Simulation summary

Within GGA-PBEsol, La3Co4Si4 in I-43m is found to have a cell volume V of 374.0 Å³ and a number of formula units Z of 2. Within GGA-PBEsol, BaRhSbO6 in P-31c is found to have a cell volume V of 274.6 Å³ and a number of atoms in the cell of 18. Rh2WO6 in Pbcn was studied in r²SCAN+U, where its cell volume V (36 atoms) equals 382.3 Å³. Within revTPSS, LaFeO3 (lanthanum ferrite) in R3m is found to have a cell volume V (hexagonal axes, Z = 3) of 181.2 Å³. Within r²SCAN, VGe2Sb in R3m is found to have a cell volume V (hexagonal axes) of 240.2 Å³ and a number of atoms in the cell of 12. Ag2Te2O7 in Imma was studied in r²SCAN, where its cell volume V equals 565.8 Å³, its number of formula units Z equals 4 and its volume per atom equals 12.86 Å³. Within r²SCAN+U, CuO (cupric oxide) in P4_2/mmc is found to have a cell volume V of 43.20 Å³, a number of atoms in the cell of 4 and a volume per atom of 10.80 Å³. Cd4Se3Te in Pm was studied in LDA, where its cell volume V equals 226.8 Å³ and its number of formula units Z equals 1. Within PET-OMat-S (machine-learned potential), HfAu3 in R-3m is found to have a cell volume V (hexagonal axes) of 673.1 Å³ and a number of formula units Z of 9. InGa3Sb4 in Pmm2 was studied in PET-OMat-S (machine-learned potential), where its cell volume V equals 252.6 Å³, its number of formula units Z equals 1 and its volume per atom equals 31.57 Å³. Within r²SCAN, Sr5Si6 in Cmmm is found to have a cell volume V of 578.2 Å³ and a number of formula units Z of 2. HfNiGe2 in P21/m was studied in r²SCAN, where its cell volume V (Z = 2) equals 125.6 Å³. NiLi7 in Fm-3m was studied in OFR2, where its cell volume V (Z = 4) equals 505.2 Å³ and its volume per atom equals 15.79 Å³. BaSr2Fe2O6 in I4/mmm was studied in r²SCAN+U, where its cell volume V equals 320.1 Å³ and its number of atoms in the cell equals 22. Within r²SCAN, LiLa2NbO6 in P21/c is found to have a cell volume V of 258.1 Å³ and a number of atoms in the cell of 20. NiPd in Pm-3m was studied in MEAM (force field), where its cell volume V (Z = 1) equals 26.16 Å³ and its volume per atom equals 13.08 Å³.